crystal	space group	case	functional	remark	result
yttrium titanium indium nitride (Y2TiInN)	P4/mmm	using the Y2HfInN cell parameters	r2SCAN	-	nearest-neighbor distance averaged over all atoms 2.506 angstrom; average distance from the Ti site to its 2 nearest neighbors 2.205 angstrom
cadmium mercury telluride (CdHg2Te3)	I-4m2	(1 0 0) face, 6.9 Å thin film	r2SCAN	-	nearest-neighbor distance averaged over all atoms 2.795 angstrom; distance between the top and bottom atomic planes of the slab 5.069 angstrom; smallest interatomic separation 2.783 angstrom
Ti5WZn2	I4/mmm	(100) surface, 9.0 Å film	r2SCAN	-	nearest-neighbor distance averaged over all atoms 2.665 angstrom; distance between the top and bottom atomic planes of the slab 6.976 angstrom; smallest interatomic separation 2.593 angstrom
BGa4P4Sb (11-20)	R3m	7.6 Å thin film	r2SCAN	-	nearest-neighbor distance averaged over all atoms 2.261 angstrom; distance between the top and bottom atomic planes of the slab 7.054 angstrom; smallest interatomic separation 1.960 angstrom
intermetallic YIrAgAl5	C2/m	+2% strain along [010], no Poisson relaxation	r2SCAN	-	nearest-neighbor distance averaged over all atoms 2.591 angstrom; min. Ag–1NN distance 2.556 angstrom; largest Ag–ligand distance in the first coordination shell 2.780 angstrom
S5SeTi3	R3	using the Zr3SeS5 cell parameters	r2SCAN+D3(BJ)	-	nearest-neighbor distance averaged over all atoms 2.488 angstrom; average distance from the Ti site to its 6 nearest neighbors 2.506 angstrom
intermetallic HfTiCu (1 1 0)	P4/nmm	10.8 Å thin film	r2SCAN	-	nearest-neighbor distance averaged over all atoms 2.624 angstrom; distance between the top and bottom atomic planes of the slab 8.755 angstrom; smallest interatomic separation 2.513 angstrom
pyrochlore-type O7Sc2Si2	-	strained +4.5% in shear between [001] and [110]	r2SCAN	-	nearest-neighbor distance averaged over all atoms 1.831 angstrom; min. O–1NN distance 1.742 angstrom; largest O–ligand distance in the first coordination shell 2.027 angstrom
magnesium cadmium zinc selenide (MgCd3Zn2Se6)	P3m1	under biaxial strain of +2.4% in the (11-20) plane, other dimensions fixed	HSE06	-	nearest-neighbor distance averaged over all atoms 2.599 angstrom; min. Se–1NN distance 2.512 angstrom; largest Se–ligand distance in the first coordination shell 2.711 angstrom
fergusonite GdO4Ta (1 1 0)	C2/c	14.4 Å thin film	PBEsol	-	nearest-neighbor distance averaged over all atoms 1.964 angstrom; distance between the top and bottom atomic planes of the slab 13.39 angstrom; smallest interatomic separation 1.845 angstrom
NbRu3Ge2	P4/mmm	(101) surface, 5.7 Å film	r2SCAN	-	nearest-neighbor distance averaged over all atoms 2.518 angstrom; distance between the top and bottom atomic planes of the slab 4.658 angstrom; smallest interatomic separation 2.495 angstrom
sodium indium selenide (NaInSe2)	I-42d	using the NaInS2 cell parameters	r2SCAN	-	nearest-neighbor distance averaged over all atoms 2.574 angstrom; average distance from the Se site to its 4 nearest neighbors 2.615 angstrom
SSb8Se5Te6	Cm	+3% strain along [100], no Poisson relaxation	r2SCAN+D3(BJ)	-	nearest-neighbor distance averaged over all atoms 2.850 angstrom; min. Se–1NN distance 2.716 angstrom; largest Se–ligand distance in the first coordination shell 2.934 angstrom
B4 OZn	-	under biaxial strain of +1.6% in the (10-10) plane, other dimensions fixed	r2SCAN	-	nearest-neighbor distance averaged over all atoms 1.994 angstrom; min. O–1NN distance 1.994 angstrom; largest O–ligand distance in the first coordination shell 2.001 angstrom
intermetallic Li5ZnCu	C2	-	r2SCAN	doubtful: the k-mesh, or the interpolation on it, may be too coarse	nearest-neighbor distance averaged over all atoms 2.589 angstrom
Zr3CoNi2Al3	P-62m	(10-10) surface, 11.7 Å film	r2SCAN	-	nearest-neighbor distance averaged over all atoms 2.515 angstrom; distance between the top and bottom atomic planes of the slab 10.29 angstrom; smallest interatomic separation 2.406 angstrom
chalcopyrite AgAlS2	-	strained +4.5% in shear between [110] and [001]	HSE06	-	nearest-neighbor distance averaged over all atoms 2.331 angstrom; min. Ag–1NN distance 2.561 angstrom; largest Ag–ligand distance in the first coordination shell 2.596 angstrom
barium magnesium tungsten oxide (Ba2MgWO6)	Fm-3m	using the Ba2CdWO6 cell parameters	r2SCAN	-	nearest-neighbor distance averaged over all atoms 2.182 angstrom; average distance from the Mg site to its 6 nearest neighbors 2.228 angstrom
intermetallic Mg2TaPt3 (1 0 1)	P4/mmm	11.1 Å thin film	r2SCAN	-	nearest-neighbor distance averaged over all atoms 2.694 angstrom; distance between the top and bottom atomic planes of the slab 11.04 angstrom; smallest interatomic separation 2.607 angstrom
Zr3Ti2TaN6	C2/m	(010) surface, 9.4 Å film	r2SCAN	-	nearest-neighbor distance averaged over all atoms 2.105 angstrom; distance between the top and bottom atomic planes of the slab 7.720 angstrom; smallest interatomic separation 1.983 angstrom
wurtzite BeO	P63mc	+1.8% shear strain between [11-20] and [1-100]	HSE06	-	nearest-neighbor distance averaged over all atoms 1.635 angstrom; min. O–1NN distance 1.635 angstrom; largest O–ligand distance in the first coordination shell 1.649 angstrom
Os3As2	P-3m1	+1.5% shear strain between [0001] and [11-20]	r2SCAN	-	nearest-neighbor distance averaged over all atoms 2.440 angstrom; min. As–1NN distance 2.397 angstrom; largest As–ligand distance in the first coordination shell 2.640 angstrom